Computed values

Q: What does r2SCAN+rVV10 give for amorphous Ti57La31Al12 oxide (remark: a learned potential made the glass)?
A: The vibrational entropy at 300 K is 2.32 k_B per atom and the zero-point energy is 70.0 meV/atom.

Q: What does r2SCAN+rVV10 give for amorphous Ge22As19Se31Te28 (remark: a learned potential made the glass)?
A: The vibrational entropy at 300 K is 5.15 k_B per atom and the zero-point energy is 24.9 meV/atom.

Task: estimate the r2SCAN+rVV10 result for amorphous Al-B-O (cation ratio Al:B = 74:26) (remark: a learned potential made the glass).
Answer: vibrational entropy at 300 K 1.49 k_B per atom and zero-point energy 102 meV/atom

Task: estimate the r²SCAN result for Fe-B-Co glass (16 at.% B and 8 at.% Co, balance Fe) (remark: a learned potential made the glass).
Answer: vibrational entropy at 300 K 3.04 k_B per atom and zero-point energy 47.0 meV/atom

Q: What does r2SCAN+rVV10 give for amorphous Ta57Hf36Si7 oxide (remark: a learned potential made the glass)?
A: The vibrational entropy at 300 K is 2.42 k_B per atom and the zero-point energy is 72.4 meV/atom.

Q: What does r2SCAN+rVV10 give for amorphous Te-Ge-As-Se (31 at.% Ge, 12 at.% As and 10 at.% Se, balance Te) (remark: a learned potential made the glass)?
A: The vibrational entropy at 300 K is 5.35 k_B per atom and the zero-point energy is 22.8 meV/atom.

Q: What does r2SCAN+rVV10 give for amorphous silicon sodium lithium oxide (Na/(Si+Na+Li) = 0.35, Li/(Si+Na+Li) = 0.15) (remark: a learned potential made the glass)?
A: The vibrational entropy at 300 K is 2.12 k_B per atom and the zero-point energy is 87.2 meV/atom.

Task: estimate the r²SCAN result for Co-B glass (35 at.% B, balance Co) (remark: a learned potential made the glass).
Answer: vibrational entropy at 300 K 2.59 k_B per atom and zero-point energy 59.2 meV/atom

Q: What does r2SCAN+rVV10 give for amorphous SiB₇.₅N₁.₅ (2.356 g/cm3) (remark: a learned potential made the glass)?
A: The vibrational entropy at 300 K is 1.061 k_B per atom and the zero-point energy is 116 meV/atom.

Task: estimate the r2SCAN+rVV10 result for amorphous titanium tantalum zirconium oxide (Ta/(Ti+Ta+Zr) = 0.37, Zr/(Ti+Ta+Zr) = 0.24) (remark: a learned potential made the glass).
Answer: vibrational entropy at 300 K 2.25 k_B per atom and zero-point energy 72.3 meV/atom

Q: What does r2SCAN+rVV10 give for amorphous silicon calcium yttrium oxide (Ca/(Si+Ca+Y) = 0.17, Y/(Si+Ca+Y) = 0.11) (remark: a learned potential made the glass)?
A: The vibrational entropy at 300 K is 1.91 k_B per atom and the zero-point energy is 94.0 meV/atom.

Task: estimate the r²SCAN result for Fe-P-Cr-Zr glass (20 at.% P, 18 at.% Cr and 9 at.% Zr, balance Fe) (remark: a learned potential made the glass).
Answer: vibrational entropy at 300 K 3.50 k_B per atom and zero-point energy 38.4 meV/atom

Q: What does r2SCAN+rVV10 give for amorphous tin indium gallium zinc oxide (In/(Sn+In+Ga+Zn) = 0.2, Ga/(Sn+In+Ga+Zn) = 0.14, Zn/(Sn+In+Ga+Zn) = 0.09) (remark: a learned potential made the glass)?
A: The vibrational entropy at 300 K is 2.42 k_B per atom and the zero-point energy is 67.0 meV/atom.

Task: estimate the r2SCAN+rVV10 result for amorphous Se-Ge (16 at.% Ge, balance Se) (remark: a learned potential made the glass).
Answer: vibrational entropy at 300 K 5.11 k_B per atom and zero-point energy 26.5 meV/atom

Q: What does r2SCAN+rVV10 give for amorphous In19Sb19Ge13Se49 (remark: a learned potential made the glass)?
A: The vibrational entropy at 300 K is 5.23 k_B per atom and the zero-point energy is 22.8 meV/atom.

Q: What does r2SCAN+rVV10 give for amorphous SiZrON (32.9 at.% Si, 6.3 at.% Zr, 26.2 at.% O and 34.7 at.% N) (remark: a learned potential made the glass)?
A: The vibrational entropy at 300 K is 1.52 k_B per atom and the zero-point energy is 102 meV/atom.